r2SCAN meta-GGA gives Sr4OSe3 (P4/mmm, No. 123) a conventional cell volume (Z = 1) of 224.4 Å³.
rVV10 gives MgNbI4 (R-3m, No. 166) a conventional cell volume (hexagonal axes) of 580.5 Å³ and a number of formula units Z of 3.
r2SCAN meta-GGA predicts that Sr16Sc31SbO64 (Cm) has a conventional cell volume of 2838 Å³, a number of formula units Z of 2 and a volume per atom of 12.67 Å³.
r2SCAN meta-GGA gives Pt4B (Ccce, No. 68) a conventional cell volume (20 atoms) of 285.8 Å³.
HSE06 hybrid DFT gives MgHgZn2S4 (Cm, No. 8) a conventional cell volume of 352.9 Å³ and a number of atoms in the cell of 16.
GGA-PBEsol predicts that KNaYScTe4 (P2/m, No. 10) has a conventional cell volume (8 atoms) of 251.8 Å³.
PET-OMAD-S (machine-learned potential) gives In3GaAs2P2 (Pmm2) a conventional cell volume of 202.8 Å³, a number of formula units Z of 1 and a volume per atom of 25.35 Å³.
r2SCAN meta-GGA predicts that trifluorosulfonium tetrafluoroborate (Pnma, No. 62) has a conventional cell volume (36 atoms) of 479.5 Å³.
r2SCAN meta-GGA predicts that TaAl (P-6m2) has a conventional cell volume of 34.07 Å³ and a number of atoms in the cell of 2.
HSE06 hybrid DFT predicts that potassium sulfate (I4/mmm, No. 139) has a conventional cell volume (Z = 2) of 175.4 Å³.
GGA-PBE predicts that Ga3P2Sb (P3m1, No. 156) has a conventional cell volume of 142.6 Å³ and a number of formula units Z of 1.
r2SCAN+rVV10 gives Na3Dy3SnSe8 (R-3m) a conventional cell volume (hexagonal axes, Z = 3) of 1183 Å³.
PET-OMAD-S (machine-learned potential) gives Pb4Sn4Se2TeS5 (Immm, No. 71) a conventional cell volume of 845.1 Å³ and a number of atoms in the cell of 32.
vdW-DF-cx predicts that AgBiOSe (P4/nmm, No. 129) has a conventional cell volume (Z = 2) of 149.1 Å³.
r2SCAN meta-GGA predicts that FeNi4Ir2 (C2/m) has a conventional cell volume (14 atoms) of 167.9 Å³ and a volume per atom of 11.99 Å³.
r2SCAN meta-GGA gives Ba8Bi5Mg3O24 (Pm-3m, No. 221) a conventional cell volume of 590.8 Å³, a number of formula units Z of 1 and a volume per atom of 14.77 Å³.
r2SCAN meta-GGA gives Y4PdPS2 (P2/m) a conventional cell volume (Z = 1) of 179.1 Å³.
GGA-PBEsol gives MgIn2As2 (P63/mmc) a conventional cell volume (Z = 2) of 245.2 Å³ and a volume per atom of 24.52 Å³.
LDA+U gives HgF2 (Fm-3m) a conventional cell volume (12 atoms) of 163.8 Å³ and a volume per atom of 13.65 Å³.
r2SCAN meta-GGA predicts that FeRu3Al12 (Amm2, No. 38) has a conventional cell volume (32 atoms) of 535.2 Å³.
HSE06 hybrid DFT gives BaCaTi2O6 (P4/mmm, No. 123) a conventional cell volume of 119.6 Å³ and a number of formula units Z of 1.
r2SCAN+rVV10 predicts that BiSb3Te3 (R-3m, No. 166) has a conventional cell volume (hexagonal axes) of 1383 Å³ and a number of formula units Z of 6.
SevenNet-0 (machine-learned potential) gives V4Cr (R-3m, No. 166) a conventional cell volume (hexagonal axes) of 195.0 Å³, a number of atoms in the cell of 15 and a volume per atom of 13.00 Å³.
r2SCAN+rVV10 gives PbSn2GeTe4 (R3m, No. 160) a conventional cell volume (hexagonal axes) of 746.6 Å³ and a number of atoms in the cell of 24.